Calculated properties

r2SCAN+rVV10 predicts that Pm-3m TbZn(110) on P42/mnm Ti2N(110) has a work of separation of 2.81 J/m², a shortest distance across of 2.48 Å and a contact potential of 0.0566 eV.
r2SCAN+rVV10 predicts that Pnma ZrGe(010) on Cm AlGa3N4(010) [wurtzite (11-20)] (remark: this method failed a lab check: work of separation) has a work of separation of 1.88 J/m².
r2SCAN+rVV10 predicts that Li<sub>3</sub>Sb(110) on a Ca<sub>3</sub>PN(110) substrate has a work of separation of 0.960 J/m², a shortest distance across of 2.01 Å and an interface dipole of 2.19 eV.
r2SCAN+rVV10 predicts that Pd(001) on W5Si3(101) (W5Si3 structure) (remark: this method failed its lab check) has a work of separation of 4.44 J/m², a work of adhesion (at most twice the metal's surface energy) of 4.20 J/m² and a contact angle of 0 degrees.
r2SCAN+rVV10 gives Fm-3m AgCl(100) on Fm-3m NaCl(100) a work of separation of 0.634 J/m², a shortest distance across of 2.75 Å and an interface dipole of 0.655 eV.
r2SCAN+rVV10 gives AlAs(110) on a ZnGeAs<sub>2</sub>(110) substrate, coincidence cell 4 a work of separation of 0.98 J/m², a shortest distance across of 2.38 Å and an interface dipole of -0.08 eV.
r2SCAN+rVV10 predicts that P-3m1 Er2O2Se(0001) on Fm-3m Cs2TeCl6(111) has a work of separation of 0.41 J/m², a shortest distance across of 3.13 Å and an interface dipole of 0.97 eV.
r2SCAN+rVV10 predicts that F-43m BeTe(110) on Pmc21 AlInN2(100) [wurtzite (11-20)] has a work of separation of 1.38 J/m², a shortest distance across of 1.53 Å and an interface dipole of 0.63 eV.
r2SCAN+rVV10 predicts that SiO<sub>2</sub>(101) (P4<sub>1</sub>2<sub>1</sub>2) on a CaBr<sub>2</sub>(110) substrate has a work of separation of 1.74 J/m², a shortest distance across of 2.10 Å and an interface dipole of 1.94 eV.
r2SCAN+rVV10 predicts that Ba<sub>2</sub>Nb<sub>5</sub>O<sub>9</sub>(001) on a KNdTe<sub>2</sub>(10-14) substrate (remark: this method failed a lab check: work of separation) has a work of separation of 0.79 J/m².
r2SCAN+rVV10 gives MoSi<sub>2</sub>(001) on a zinc-blende BN(100) substrate (remark: this method failed a lab check: work of separation) a work of separation of 3.22 J/m².
r2SCAN+rVV10 gives BP(110) on a cubic ZrO<sub>2</sub>(111) substrate a work of separation of 1.58 J/m², a shortest distance across of 1.44 Å and an interface dipole of 1.48 eV.